{"compound": "NiCu3Al2", "space_group": "C2/m, #12", "method": "r²SCAN", "unit-cell volume (12 atoms) [Å³]": 149.2, "volume per atom [Å³]": 12.44}
{"compound": "LiBaPd2Ge2", "space_group": "P-3m1, #164", "method": "r²SCAN", "unit cell volume (Z = 1) [Å³]": 124.3, "volume per atom [Å³]": 20.71}
{"compound": "ZrTi4C5", "space_group": "I4/m", "method": "r²SCAN", "unit cell volume [Å³]": 215.4, "number of formula units Z": 2}
{"compound": "TbFeSi", "space_group": "P4/nmm, #129", "method": "r²SCAN", "conventional cell volume [Å³]": 109.4, "number of formula units Z": 2, "volume per atom [Å³]": 18.24}
{"compound": "Mn4Ni7Cu2Ge3", "space_group": "Cm", "method": "r²SCAN", "unit cell volume [Å³]": 382.7, "number of atoms in the cell": 32}
{"compound": "KWSbO6", "space_group": "C2, #5", "method": "r²SCAN", "conventional cell volume [Å³]": 495.7, "number of formula units Z": 4}
{"compound": "YAlC", "space_group": "Cmcm", "method": "r²SCAN+rVV10", "volume of the conventional unit cell [Å³]": 195.2, "number of atoms in the cell": 12}
{"compound": "HfTi2PdNi3Sb4", "space_group": "Pm, #6", "method": "MS-B86bl", "volume of the conventional unit cell [Å³]": 201.6, "number of formula units Z": 1}
{"compound": "ZrHfSiGe", "space_group": "Pmm2, #25", "method": "PET-OMAD-S (machine-learned potential)", "volume of the unit cell [Å³]": 143.6, "number of atoms in the cell": 8}
{"compound": "Ti3TaFe2NiIrAs4", "space_group": "Pmm2, #25", "method": "r²SCAN", "unit-cell volume [Å³]": 184.2, "number of formula units Z": 1}
{"compound": "ScAgS2", "space_group": "P3m1, #156", "method": "GGA-PBEsol", "cell volume [Å³]": 80.21, "number of formula units Z": 1, "volume per atom [Å³]": 20.05}
{"compound": "Pd6SiGe2", "space_group": "P3, #143", "method": "AM05", "unit-cell volume (Z = 1) [Å³]": 129.9, "volume per atom [Å³]": 14.43}
{"compound": "half-Heusler TiIrSb", "space_group": "F-43m, #216", "method": "r²SCAN", "volume of the conventional unit cell [Å³]": 231.2, "number of atoms in the cell": 12}
{"compound": "K4Re2OCl10", "space_group": "I4/mmm, #139", "method": "r²SCAN+rVV10", "cell volume (Z = 2) [Å³]": 851.0}
{"compound": "BaAgAs", "space_group": "P63/mmc, #194", "method": "r²SCAN", "unit cell volume (6 atoms) [Å³]": 167.0}
{"compound": "K2Pb3(CO3)3F2", "space_group": "P63/mmc, #194", "method": "r²SCAN+rVV10", "volume of the conventional unit cell (38 atoms) [Å³]": 553.7}
{"compound": "gold", "space_group": "I4/mmm, #139", "method": "AM05", "unit cell volume (2 atoms) [Å³]": 34.17, "volume per atom [Å³]": 17.09}
{"compound": "inverse spinel Co2SnO4", "space_group": "Imma, #74", "method": "PET-OMat-S (machine-learned potential)", "remark": "not the ground state", "cell volume (Z = 4) [Å³]": 337.2, "volume per atom [Å³]": 12.04}
{"compound": "CuGeF6", "space_group": "P3", "method": "GGA-PBEsol", "unit cell volume (24 atoms) [Å³]": 291.9, "volume per atom [Å³]": 12.16}
{"compound": "BaCu2O4", "space_group": "I41/a, #88", "method": "GGA-PBEsol", "unit-cell volume [Å³]": 371.6, "number of formula units Z": 4}
{"compound": "Ta5W3N6", "space_group": "C2/m, #12", "method": "HSE12+SOC", "unit cell volume [Å³]": 314.9, "number of formula units Z": 2}
{"compound": "CsKNO8Br", "space_group": "I-4m2, #119", "method": "GGA-PBE", "volume of the conventional unit cell (Z = 2) [Å³]": 445.4}
{"compound": "ZnOsPd6", "space_group": "P4/mmm, #123", "method": "optPBE-vdW", "unit-cell volume [Å³]": 121.1, "number of formula units Z": 1}
{"compound": "Li2LuBe2As3", "space_group": "R-3m, #166", "method": "r²SCAN+rVV10", "unit cell volume (hexagonal axes, Z = 3) [Å³]": 395.0}
{"compound": "Sc6Co2Au", "space_group": "Immm, #71", "method": "r²SCAN", "unit cell volume [Å³]": 698.4, "number of atoms in the cell": 36}
{"compound": "Sc2Zr2Se3S3", "space_group": "Pm", "method": "mBEEF", "cell volume V [Å³]": 236.2, "number of formula units Z": 1}
{"compound": "SrNi4As2", "space_group": "P42/mnm, #136", "method": "r²SCAN+rVV10", "cell volume V (Z = 2) [Å³]": 203.7}
{"compound": "BaRhSO6", "space_group": "P312, #149", "method": "GGA-PBEsol", "unit cell volume (9 atoms) [Å³]": 118.7}
{"compound": "monostrontium ruthenate", "space_group": "Imma, #74", "method": "GGA-PBEsol", "conventional cell volume (20 atoms) [Å³]": 238.4}
{"compound": "pyrite-type ruthenia", "method": "r²SCAN", "conventional cell volume [Å³]": 113.2, "number of atoms in the cell": 12}
{"compound": "SrHg4Ge3", "space_group": "P4/mmm, #123", "method": "optB88-vdW", "conventional cell volume [Å³]": 199.3, "number of atoms in the cell": 8, "volume per atom [Å³]": 24.91}
{"compound": "Zr5Al2Si3", "space_group": "R-3m, #166", "method": "PET-OMat-S (machine-learned potential)", "unit cell volume (hexagonal axes) [Å³]": 625.1, "number of formula units Z": 3}